- AuUSi in P-6m2, No. 187: r2SCAN meta-GGA per-atom electron population of the occupied U(6d) states 2.6, band center ε_6d − E_F of occupied U states -2.96 eV, per-atom electron population of the occupied U(5f) states 3.0, band center ε_5f − E_F of occupied U states -0.65 eV, per-atom electron population of the occupied Au(5d) states 9.4, band center ε_5d − E_F of occupied Au states -5.77 eV
- GaAg2BaS4 in I222, No. 23: r2SCAN meta-GGA per-atom electron population of the occupied Ag(4d) states 9.7, band center ε_4d − E_F of occupied Ag states -3.75 eV, per-atom electron population of the occupied Ba(5p) states 6.0, band center ε_5p − E_F of occupied Ba states -12.10 eV, per-atom electron population of the occupied Ga(4s) states 1.0, band center ε_4s − E_F of occupied Ga states -7.95 eV
- BiTm2Cs3Te6 in C2/m, No. 12: r²SCAN+rVV10 per-atom electron population of the occupied Te(5s) states 1.8, tellurium 5s band centre (filled states only, valence band top at zero) -9.96 eV, per-atom electron population of the occupied Te(5p) states 4.8, tellurium 5p band centre (filled states only, valence band top at zero) -1.42 eV
- Cr5InSe8 in C2/m, No. 12: r2SCAN meta-GGA per-atom electron population of the occupied In(5s) states 1.8, indium 5s band centre (filled states only, valence band top at zero) -3.81 eV, per-atom electron population of the occupied In(5p) states 0.9, per-atom electron population of the occupied Cr(3d) states 4.7, chromium 3d band centre (filled states only, valence band top at zero) -2.37 eV, per-atom electron population of the occupied Se(4p) states 4.6
- InScLa2O6 in P2_1/c, No. 14: r2SCAN meta-GGA per-atom electron population of the occupied In(5s) states 0.5, indium 5s band centre (filled states only, valence band top at zero) -4.77 eV, per-atom electron population of the occupied In(5p) states 0.7, indium 5p band centre (filled states only, valence band top at zero) -2.85 eV, per-atom electron population of the occupied O(2p) states 4.9, oxygen 2p band centre (filled states only, valence band top at zero) -1.58 eV
- Pt4NiSr2Ge3 in P-4m2, No. 115: r2SCAN meta-GGA per-atom electron population of the occupied Ge(4p) states 3.0, band center ε_4p − E_F of occupied Ge states -3.79 eV
- CuCaBaGe2Si in Fmmm, No. 69: r2SCAN meta-GGA per-atom electron population of the occupied Ge(4p) states 3.5, band center ε_4p − E_F of occupied Ge states -2.54 eV, per-atom electron population of the occupied Si(3p) states 3.4, band center ε_3p − E_F of occupied Si states -2.83 eV
- Fe22WB6 in F-43m, No. 216: r2SCAN meta-GGA per-atom electron population of the occupied W(5d) states 5.0, band center ε_5d − E_F of occupied W states -3.26 eV, per-atom electron population of the occupied Fe(3d) states 6.7, band center ε_3d − E_F of occupied Fe states -2.80 eV, per-atom electron population of the occupied B(2p) states 2.9, band center ε_2p − E_F of occupied B states -4.41 eV
- Rh4Zn2InSn in P4/mmm: r2SCAN meta-GGA per-atom electron population of the occupied In(5p) states 2.3, band center ε_5p − E_F of occupied In states -4.01 eV, per-atom electron population of the occupied Sn(5s) states 1.3, band center ε_5s − E_F of occupied Sn states -8.83 eV, per-atom electron population of the occupied Sn(5p) states 2.7, band center ε_5p − E_F of occupied Sn states -4.53 eV
- dhcp Nd in P63/mmc: r2SCAN meta-GGA per-atom electron population of the occupied Nd(5d) states 2.2, band center ε_5d − E_F of occupied Nd states -0.92 eV
- CeV3B4O12 in R32, No. 155: r²SCAN+U per-atom electron population of the occupied B(2p) states 1.0, boron 2p band centre (filled states only, valence band top at zero) -6.82 eV, per-atom electron population of the occupied O(2p) states 4.9, oxygen 2p band centre (filled states only, valence band top at zero) -5.15 eV
- La3PuO6Cl3 in P21: r²SCAN+U per-atom electron population of the occupied La(5d) states 1.1, lanthanum 5d band centre (filled states only, valence band top at zero) -2.92 eV, per-atom electron population of the occupied La(4f) states 0.2, lanthanum 4f band centre (filled states only, valence band top at zero) -1.96 eV, per-atom electron population of the occupied Pu(6d) states 1.5, plutonium 6d band centre (filled states only, valence band top at zero) -3.59 eV
- Y3SbS in Pnma: r²SCAN+rVV10 per-atom electron population of the occupied Y(4d) states 2.2, band center ε_4d − E_F of occupied Y states -2.26 eV, per-atom electron population of the occupied Sb(5s) states 1.5, band center ε_5s − E_F of occupied Sb states -9.80 eV, per-atom electron population of the occupied Sb(5p) states 3.8, band center ε_5p − E_F of occupied Sb states -3.06 eV
- PuCuPbS3 in P2_1/m, No. 11: r2SCAN meta-GGA per-atom electron population of the occupied Pu(5f) states 5.4, plutonium 5f band centre (filled states only, valence band top at zero) -0.82 eV, per-atom electron population of the occupied S(3p) states 4.6, sulfur 3p band centre (filled states only, valence band top at zero) -3.55 eV
- MgZr2Au3 in P4/mmm: r2SCAN meta-GGA per-atom electron population of the occupied Zr(4d) states 3.1, band center ε_4d − E_F of occupied Zr states -2.24 eV, per-atom electron population of the occupied Au(5d) states 9.6, band center ε_5d − E_F of occupied Au states -5.13 eV
- RbFrTe5 in Cm, No. 8: r²SCAN+rVV10 per-atom electron population of the occupied Rb(4p) states 6.0, rubidium 4p band centre (filled states only, valence band top at zero) -11.58 eV, per-atom electron population of the occupied Te(5s) states 1.9, tellurium 5s band centre (filled states only, valence band top at zero) -10.96 eV, per-atom electron population of the occupied Te(5p) states 4.3, tellurium 5p band centre (filled states only, valence band top at zero) -2.45 eV